Calculated properties

* amorphous FeSiB (atomic ratio Fe:Si:B = 64:14:22): DFT-r2SCAN (remark: a learned potential made the glass) density 6.757 g/cm³, mean coordination 11.8, mean bond length 2.445 Å, formation energy -0.054 eV/atom
* Tc<sub>3</sub>Sb<sub>3</sub>As<sub>4</sub> (space group Im-3m, #229): r2SCAN+rVV10 density 8.58 g/cm³, energy above competing phases 78 meV/atom, cohesive energy 4.21 eV/atom, states at Fermi level 0.33 per eV per atom
* amorphous In50Sn29Al21 oxide: r2SCAN+rVV10 (remark: a learned potential made the glass) density 6.23 g/cm³
* indium(I) selenide (space group P-3m1, #164): r2SCAN+rVV10 density 6.41 g/cm³, cohesive energy 3.05 eV/atom, states at Fermi level 0.29 per eV per atom; vs measured: In2Se (phase not stated): density 6.17 g/cm³
* TiKON (space group I2<sub>1</sub>2<sub>1</sub>2<sub>1</sub>, #24): DFT-r2SCAN density 2.92 g/cm³, cohesive energy 5.29 eV/atom
* Ge<sub>3</sub>SiTe<sub>5</sub> (space group P2<sub>1</sub>/c, #14): DFT-r2SCAN density 5.03 g/cm³, energy above competing phases 12 meV/atom, cohesive energy 3.14 eV/atom
* SnBi<sub>2</sub>CaO<sub>8</sub> (space group P-1, #2): DFT-r2SCAN density 7.15 g/cm³, cohesive energy 4.26 eV/atom
* NbAlMg<sub>2</sub>O<sub>6</sub> (space group R3, #146): DFT-r2SCAN density 4.37 g/cm³, energy above competing phases 52 meV/atom, cohesive energy 6.09 eV/atom
* InTaSe2 (space group P-6m2): r2SCAN+rVV10 density 8.07 g/cm³, energy above competing phases -17 meV/atom, cohesive energy 4.84 eV/atom, states at Fermi level 0.36 per eV per atom
* amorphous Si60Al40 oxynitride with 16% N: r2SCAN+rVV10 (remark: a learned potential made the glass) density 2.681 g/cm³, Young's modulus 118.938 GPa, mean coordination of the cations 4.142, mean bond length 1.719 Å, formation energy -2.675 eV/atom
* molybdenum disulphide (space group P4<sub>2</sub>/nmc, #137): rev-vdW-DF2 density 3.80 g/cm³, energy above competing phases 684 meV/atom, states at Fermi level 0.83 per eV per atom; vs measured: MoS2 (hexagonal, P63/mmc): density 5060 kg/m³ (298 K)
* Rb<sub>2</sub>KTeF (space group P4/mmm, #123): DFT-PBEsol density 3.766 g/cm³, mean distance to the nearest neighbour 2.911 Å, lattice constant a 5.440 Å, lattice constant c 5.313 Å, mean distance from the K site to its 2 nearest neighbours 2.657 Å
* Ti2O3 (space group C2/c): r2SCAN+U density 4.40 g/cm³; vs measured: Ti2O3 (hexagonal, R-3c): density 4.6 g/cm³ (theoretical density)
* amorphous Al–Ti–Mg–O (28.2 at.% Al, 7.5 at.% Ti, 3.5 at.% Mg and 60.8 at.% O): r2SCAN+rVV10 (remark: a learned potential made the glass) density 3.31 g/cm³
* SnCdBeSiP<sub>4</sub> (space group I-4, #82): DFT-r2SCAN density 3.923 g/cm³, mean distance to the nearest neighbour 2.316 Å, lattice constant a 5.468 Å, lattice constant c 11.10 Å, mean distance from Sn to its 4 nearest neighbours 2.501 Å, mean distance from Si to its 4 nearest neighbours 2.281 Å
* Ga<sub>3</sub>Al<sub>3</sub>Pd<sub>4</sub> (space group P2/m, #10), 1 + 1 superlattice: DFT-r2SCAN density 7.435 g/cm³, mean distance to the nearest neighbour 2.531 Å, lattice constant a 5.194 Å, lattice constant b 4.216 Å, lattice constant c 7.300 Å, β of the conventional cell 90.14 °
* Al<sub>3</sub>In<sub>2</sub>N<sub>4</sub>Sb (space group R3m, #160): DFT-r2SCAN density 5.109 g/cm³, mean distance to the nearest neighbour 2.044 Å, lattice constant a 3.268 Å, lattice constant c 51.49 Å, mean distance from the N site to its 4 nearest neighbours 2.027 Å
* amorphous Si–Al–La–O (19.2 at.% Si, 13.4 at.% Al, 3.6 at.% La and 63.8 at.% O): r2SCAN+rVV10 (remark: a learned potential made the glass) density 3.044 g/cm³, Young's modulus 84.657 GPa, mean coordination of the cations 4.406, mean bond length 1.830 Å, formation energy -3.129 eV/atom
* Ca4GdO4N (space group I4/m): DFT-r2SCAN density 4.61 g/cm³, energy above competing phases 47 meV/atom, cohesive energy 5.73 eV/atom
* Ac<sub>9</sub>BaGe<sub>2</sub>Se<sub>8</sub> (space group P4/nmm, #129): DFT-r2SCAN density 7.49 g/cm³, energy above competing phases 4 meV/atom, cohesive energy 5.08 eV/atom, states at Fermi level 0.35 per eV per atom
* orthorhombic germanium monosulfide (space group Pnma, #62): r2SCAN+D4 density 4.14 g/cm³; vs measured: density 4.2 g/cm³ (orthorhombic, B16 type)
* amorphous Si–La–P–O (18.3 at.% Si, 9.5 at.% La, 6.1 at.% P and 66.1 at.% O): r2SCAN+rVV10 (remark: a learned potential made the glass) density 3.561 g/cm³, Young's modulus 56.724 GPa, mean coordination of the cations 4.837, mean bond length 1.975 Å, formation energy -3.116 eV/atom
* Sn<sub>3</sub>ZrIn<sub>3</sub>O<sub>12</sub> (space group P1, #1), no spin: DFT-r2SCAN density 6.94 g/cm³, cohesive energy 5.03 eV/atom, states at Fermi level 0.092 per eV per atom
* Rh<sub>2</sub>OS<sub>2</sub> (space group R-3m, #166): r2SCAN+rVV10 density 6.50 g/cm³, energy above competing phases 108 meV/atom, cohesive energy 4.78 eV/atom
* potassium struvite (KMgPO<sub>4</sub>·6H<sub>2</sub>O): r2SCAN+rVV10 density 1.94 g/cm³
* V<sub>5</sub>MnTe<sub>6</sub> (space group P-31m, #162): r2SCAN+rVV10 density 6.49 g/cm³, energy above competing phases 6 meV/atom, cohesive energy 4.19 eV/atom
* Ni<sub>2</sub>Fe<sub>5</sub> (space group C2/m, #12): DFT-PBEsol density 8.557 g/cm³, mean distance to the nearest neighbour 2.418 Å, lattice constant a 8.770 Å, lattice constant b 2.863 Å, lattice constant c 6.198 Å, β of the conventional cell 98.42 °
* PtSrSe<sub>2</sub> (space group C2/m, #12): DFT-r2SCAN density 6.76 g/cm³, energy above competing phases 161 meV/atom, cohesive energy 4.36 eV/atom
* Ga<sub>2</sub>SiO<sub>5</sub> (space group Pnma, #62): DFT-r2SCAN density 4.58 g/cm³, energy above competing phases 21 meV/atom, cohesive energy 5.48 eV/atom
* platinum diselenide (space group R-3m, #166): r2SCAN+D4 density 7.73 g/cm³, energy above competing phases 35 meV/atom; vs measured: PtSe2 (P-3m1): density 9.53 g/cm³
* Ni2Ge (space group P4/nmm): revTPSS density 8.84 g/cm³, states at Fermi level 0.28 per eV per atom
* Zr3MoRu2 (space group P4/mmm): DFT-r2SCAN density 8.932 g/cm³, mean distance to the nearest neighbour 2.837 Å, lattice constant a 3.270 Å, lattice constant c 9.939 Å, mean distance from the Zr site to its 8 nearest neighbours 2.845 Å